First-principles data

Within PBE+D3(BJ), arsenic(V) fluoride in I4/m, No. 87 (remark: doubtful) is found to have a unit cell volume of 164.6 Å³ and a number of formula units Z of 2. NaGeO(PO4) in Pna21, No. 33 was studied in r2SCAN meta-GGA, where its unit cell volume equals 762.9 Å³ and its number of formula units Z equals 8. Within PET-OMAD-S+D3(BJ) (machine-learned potential), YSI in Pmmn, No. 59 (remark: doubtful: it relaxed to a cell whose proportions differ from the given one's by over 8%) is found to have a unit cell volume (Z = 2) of 182.9 Å³. Within MACE-MPA-0 (machine-learned potential), ordered Ba1.5Sr0.5HfSe4 in C2, No. 5 is found to have a unit cell volume of 958.8 Å³ and a number of atoms in the cell of 28. SrPbRu2O6 in Pmn21 was studied in r2SCAN meta-GGA, where its volume of the conventional unit cell (20 atoms) equals 245.1 Å³. Within r2SCAN meta-GGA, CoCuGa in P2/m is found to have a unit cell volume (12 atoms) of 140.4 Å³. Within r²SCAN+rVV10, BaBiTeS2 in P21 is found to have a unit cell volume of 599.4 Å³ and a number of atoms in the cell of 20. Within r²SCAN+rVV10, ordered AgIn0.5Ga0.5Te2 in I-42m, No. 121 is found to have a cell volume (16 atoms) of 507.7 Å³. Cs2RbCeF6 in P21/c, No. 14 was studied in r²SCAN+U, where its conventional cell volume equals 474.0 Å³ and its number of formula units Z equals 2. ZnAl5O8 in F-43m was studied in DFT (PBEsol), where its cell volume (Z = 4) equals 538.7 Å³. ordered Ti0.5Zr0.5N in P-6m2, No. 187 was studied in DFT (PBEsol), where its unit-cell volume equals 42.16 Å³, its number of atoms in the cell equals 4 and its volume per atom equals 10.54 Å³. Within MACE-MPA-0+D3(BJ) (machine-learned potential), NaSrHfNbO6 in F-43m, No. 216 is found to have a unit cell volume (40 atoms) of 535.0 Å³ and a volume per atom of 13.37 Å³.